Computed values

Crystal & Symmetry & Theory & Largest longitudinal piezoelectric stress constant [C/m²] & Longitudinal piezoelectric d constant maximised over direction [pC/N] & Largest shear piezoelectric modulus d [pC/N] & Absolute hydrostatic piezoelectric constant d_h [pC/N] & Piezoelectric voltage constant g_33 maximized over crystal orientation [mV m/N] & Maximum thickness-mode electromechanical coupling coefficient k_t² [%] \\
\hline
K₃O(NO₂) & I4cm & r2SCAN & 0.24 & 5.8 & 6.7 & 0.9 & 65.6 & 1.2 \\
BiCd₂O₂(AsO₄) & Cmc2₁ & r2SCAN & 0.12 & 4.7 & 14.3 & 11.0 & 28.2 & 0.2 \\